Task: estimate the r²SCAN result for rhombohedral La6OsO12 in R-3 (remark: the magnetic order is undecided).
Answer: net moment 2.00 μB/formula unit

Task: estimate the DFT-LDA result for tetragonal Ru5Be3 in I4/mcm.
Answer: net moment 0.00 μB/formula unit

Task: estimate the r²SCAN result for Ti3VMo in P21/m.
Answer: net moment 0.00 μB/formula unit

Q: What does GGA-PBEsol give for tetragonal CrNbO4 in I-4m2?
A: The net moment is 2.96 μB/formula unit.

Task: estimate the r2SCAN+rVV10 result for tetragonal Ca2La2Sb2O in I4/mmm.
Answer: net moment 0.00 μB/formula unit

Q: What does r2SCAN+U give for hexagonal FeGaRh2O6 in P-6m2?
A: The net moment is 0.00 μB/formula unit.

Task: estimate the GGA-PBE result for monoclinic Na2Ir3CuB4 in C2.
Answer: net moment 0.00 μB/formula unit

Q: What does r2SCAN+rVV10 give for InSn4Sb7 in P3m1?
A: The net moment is 0.00 μB/formula unit.

Q: What does DFT-LDA give for MnAu3S4 in I-42m (remark: another spin order may be lower)?
A: The net moment is 1.77 μB/formula unit.

Task: estimate the r²SCAN result for orthorhombic Pu2O(PO4)2 in Cmce.
Answer: net moment 8.00 μB/formula unit

Q: What does r²SCAN give for monoclinic Cu3Ga4Al7O18 in C2/m?
A: The net moment is 0.00 μB/formula unit.

Task: estimate the r²SCAN result for monoclinic H4FeO2Cl2 in C2/m (remark: other calculations of this phase find no net moment).
Answer: net moment 4.00 μB/formula unit